Crystal, Symmetry, Method, Remark, Result
RbSb2Se4, P-1, HSE06 + SOC, -, undoped conductivity over relaxation time (900 K) 0.00057 ×10¹⁸ per Ω m s
TmCuPb, "P6_3mc, no. 186", DFT-HSE06, -, undoped conductivity over relaxation time (300 K) 120 ×10¹⁸ per Ω m s; undoped conductivity over relaxation time (600 K) 120 ×10¹⁸ per Ω m s; undoped conductivity over relaxation time (900 K) 120 ×10¹⁸ per Ω m s
BaCaGe, "Pnma, no. 62", r2SCAN + SOC, "The undoped crystal's own electrons and holes change the coefficient by 10 μV/K or more up to 10¹⁹ per cm³ at 600 K and up to 10²⁰ at 900 K, and the second set's often at heavier doping and lower temperature too. Those values, of which some even have their sign reversed, hang on the gap, and on giving electrons and holes the same relaxation time. r2SCAN usually makes a gap too narrow. HSE06 gives these bands a gap of 0.68 eV", "undoped conductivity over relaxation time (c, 300 K) 0.00013 ×10¹⁸ per Ω m s; undoped conductivity over relaxation time (c, 600 K) 0.034 ×10¹⁸ per Ω m s; undoped conductivity over relaxation time (c, 900 K) 0.28 ×10¹⁸ per Ω m s"
BaSrMgAsP, Cmc21, HSE06 + SOC, -, "undoped conductivity over relaxation time (a, 900 K) 0.00065 ×10¹⁸ per Ω m s; undoped conductivity over relaxation time (b, 900 K) 0.00017 ×10¹⁸ per Ω m s; undoped conductivity over relaxation time (c, 900 K) 0.00030 ×10¹⁸ per Ω m s"